PdSn [Pnma] by AM05 -> conventional cell volume 151.0 Å³, number of atoms in the cell 8, volume per atom 18.88 Å³
B1 magnesium sulphide by PET-OMat-S (machine-learned potential) -> conventional cell volume 142.7 Å³, number of atoms in the cell 8
Sn2PbCdSeTe3 [No. 47] by MACE-MPA-0 (machine-learned potential) -> conventional cell volume 248.3 Å³, number of atoms in the cell 8, volume per atom 31.04 Å³
Pb2TeS [No. 123] by PET-OMAD-S (machine-learned potential) -> conventional cell volume 119.9 Å³, number of formula units Z 1
BaAgBi [P-6m2] by PET-OMAD-S (machine-learned potential) -> conventional cell volume (Z = 1) 98.19 Å³
Mg(OH)2·H2O [No. 5] by r2SCAN+D3 -> conventional cell volume 241.0 Å³, number of atoms in the cell 32
C13H12HgN8 [No. 2] by r2SCAN+rVV10 -> conventional cell volume 684.8 Å³, number of atoms in the cell 68
UFeS3 [No. 63] by PBEsol -> conventional cell volume 316.8 Å³, number of atoms in the cell 20
CuAu-ordered Ga2AsSb [No. 115] by PET-MAD-S 1.6 (machine-learned potential) -> conventional cell volume 103.1 Å³, number of atoms in the cell 4, volume per atom 25.77 Å³
Zr3PdPt2Zn3In3 [No. 44] by r2SCAN+SOC -> conventional cell volume 428.2 Å³, number of atoms in the cell 24
molybdenum monocarbide [No. 105] by r2SCAN -> conventional cell volume (8 atoms) 82.72 Å³
HgZnSe2 [No. 186] by PET-OMAD-S (machine-learned potential) -> conventional cell volume 203.5 Å³, number of atoms in the cell 8
AuCuSn2 [No. 187] by PET-OMat-S (machine-learned potential) -> conventional cell volume (8 atoms) 172.8 Å³
Si4CGe3 [No. 38] by PET-OMAD-S (machine-learned potential) -> conventional cell volume 288.2 Å³, number of atoms in the cell 16
B1 lithium hydride by PBEsol -> conventional cell volume (8 atoms) 62.71 Å³
MnFeAl4 [P4/mmm] by r2SCAN+rVV10 -> conventional cell volume 79.38 Å³, number of atoms in the cell 6, volume per atom 13.23 Å³